Computed values

Within HSE, B1 Ir1 in No. 62 is found to have a unit cell volume of 89.22 Å³, a number of formula units Z of 4 and a volume per atom of 11.15 Å³.

Fe2Ni3Ir2 in C2/m was studied in r²SCAN, where its unit cell volume (Z = 2) equals 170.5 Å³.

Within r²SCAN+rVV10, Li2 O4 Sn1 Sr1 in No. 121 is found to have a unit cell volume of 200.2 Å³ and a number of atoms in the cell of 16.

Within LDA, Pb2 Sr1 Te3 in No. 164 is found to have a unit cell volume (Z = 1) of 200.2 Å³.

Within r²SCAN, Ca2Ag3Au4 in Fmmm is found to have a unit cell volume (36 atoms) of 731.2 Å³ and a volume per atom of 20.31 Å³.

Cu in Fm-3m was studied in LDA, where its unit cell volume equals 44.40 Å³ and its number of atoms in the cell equals 4.

Within r²SCAN, CdZn2Se2Te in P3m1 is found to have a unit cell volume of 159.6 Å³, a number of formula units Z of 1 and a volume per atom of 26.60 Å³.

Ca1 N2 Ta1 in No. 166 was studied in r²SCAN, where its unit cell volume (hexagonal axes, Z = 3) equals 144.0 Å³.

Within r²SCAN, Ca1 Ge1 Ru2 Si1 in No. 107 is found to have a unit cell volume of 174.2 Å³, a number of atoms in the cell of 10 and a volume per atom of 17.42 Å³.

YVO3 in Pnma was studied in HSE, where its unit cell volume (20 atoms) equals 223.8 Å³.

As1 Ga2 In1 N2 in No. 44 was studied in HSE, where its unit cell volume (Z = 2) equals 191.1 Å³.

Within HSE, Mg1 N2 Zr1 in No. 166 is found to have a unit cell volume (hexagonal axes) of 136.4 Å³ and a number of formula units Z of 3.